Computed values

crystal	symmetry	method	remark	result
RuMnAs	P-62m	r²SCAN+rVV10	-	unit cell volume 131.5 Å³; number of formula units Z 3
HZO	R-3m	optB88-vdW	-	unit cell volume (hexagonal axes) 196.0 Å³; number of atoms in the cell 18; volume per atom 10.89 Å³
Pb2C2O4Cl2	C2/m	r²SCAN+rVV10	-	volume of the conventional unit cell (Z = 2) 321.2 Å³
YSeO3F	P21/m	GGA-PBEsol	-	unit cell volume 197.7 Å³; number of formula units Z 2; volume per atom 16.48 Å³
CrMnKCl5	C2/c	r²SCAN+U+rVV10	-	unit-cell volume (32 atoms) 826.9 Å³
AlAg2	Pmmn	EAM (force field)	-	volume of the conventional unit cell 100.8 Å³; number of atoms in the cell 6; volume per atom 16.80 Å³
defect chalcopyrite HgAl2Se4	I-4	r²SCAN	-	volume of the conventional unit cell 365.1 Å³; number of formula units Z 2; volume per atom 26.08 Å³
strontium orthostannate	P2_1/c	GGA-PBEsol	-	cell volume V 455.4 Å³; number of formula units Z 4
Al6SbAs5	Cm	MACE-MPA-0 (machine-learned potential)	-	volume of the unit cell (Z = 2) 595.9 Å³
Cd4SeS3	Pm-3m	GGA-PBE	-	conventional cell volume 172.3 Å³; number of atoms in the cell 8
AgSn2	Fm-3m	PW91	-	cell volume 315.3 Å³; number of atoms in the cell 12; volume per atom 26.27 Å³
Sc3Rh3Fe2CoCd3	Imm2	HSE	doubtful: it relaxed to a cell whose proportions differ from the given one's by over 8%	volume of the conventional unit cell (24 atoms) 399.8 Å³
MoSTe	P63mc	SevenNet-l3i5+D3(BJ) (machine-learned potential)	-	unit cell volume 122.9 Å³; number of atoms in the cell 6
Co3LiB2	P6/mmm	r²SCAN	-	cell volume V (Z = 1) 59.88 Å³
AgLi5H4At2	C222	r²SCAN	-	unit cell volume (Z = 2) 387.1 Å³; volume per atom 16.13 Å³
PbBaPI	Pmm2	r²SCAN	-	unit-cell volume 191.7 Å³; number of atoms in the cell 4
scandium monoselenide	P6_3/mmc	PET-OMAD-S (machine-learned potential)	-	unit cell volume 79.65 Å³; number of atoms in the cell 4; volume per atom 19.91 Å³
CuNiPtHf	F-43m	GGA-PBEsol	-	cell volume 230.7 Å³; number of formula units Z 4
Cs2Li4PSb	Pmm2	GGA-PBEsol	-	cell volume 221.5 Å³; number of formula units Z 1; volume per atom 27.69 Å³
MgCu2-type Al2Gd	-	HSEsol	-	volume of the unit cell 483.6 Å³; number of atoms in the cell 24
Hg2CsI5	P2_1/m	r²SCAN+rVV10	-	unit cell volume 674.2 Å³; number of formula units Z 2
LiBa2PtO6	Fm-3m	r²SCAN	-	cell volume V 534.0 Å³; number of formula units Z 4
CuPt-ordered AlGaAs2	-	GGA-PBEsol	-	volume of the unit cell (hexagonal axes, 12 atoms) 273.6 Å³
AlRh4Nb	F-43m	GGA-PBEsol	-	conventional cell volume 360.0 Å³; number of formula units Z 4
half-Heusler CdLiP	F-43m	DFT-LDA	-	unit cell volume (Z = 4) 212.3 Å³; volume per atom 17.69 Å³
YPd2Ge2	I4/mmm	r²SCAN	-	unit-cell volume 182.1 Å³; number of atoms in the cell 10
NiBrF2	R-3m	r²SCAN+U+rVV10	-	unit cell volume (hexagonal axes) 207.5 Å³; number of formula units Z 3
La6SbBi5	C2/m	GGA-PBEsol	-	volume of the unit cell (Z = 2) 838.8 Å³
La2CN2O2	P-3m1	PET-MAD-S 1.6 (machine-learned potential)	-	unit cell volume 116.1 Å³; number of atoms in the cell 7
Co2LiP5O15	Pc	r²SCAN+U	-	unit cell volume 549.7 Å³; number of atoms in the cell 46
B1 silver chloride	-	r²SCAN0	-	volume of the conventional unit cell (Z = 4) 172.0 Å³
Ge3S2Se	Immm	optB88-vdW	-	cell volume (Z = 2) 263.4 Å³